Computed values

PBEsol predicts that tetragonal Co2ZrBSi [I4mm] has an energy of formation of -0.79 eV/atom. r²SCAN gives Ti3TaGe2C2 [P3m1] a mean Bader basin volume (Ti) of 9.3 Å³, a mean Bader basin volume (Ta) of 13.1 Å³, a mean Bader basin volume (Ge) of 20.8 Å³ and a mean Bader basin volume (C) of 12.6 Å³. r2SCAN+rVV10 predicts that Pnma YCuS2 (100) deposited on P6_3mc CdS (11-20) has a work of separation of 0.564 J/m², a shortest distance across of 2.39 Å and an interface dipole of 0.0598 eV. r²SCAN predicts that tetragonal Pt8Pd9Fe9 [P4/m] has a self-consistent anisotropy field in r2SCAN of 9.3 T, a self-consistent magnetic hardness κ in r2SCAN of 2.05, a self-consistent bound on the energy product in r2SCAN of 241 kJ/m³ and a magnetisation μ0M in r2SCAN of 1.10 T.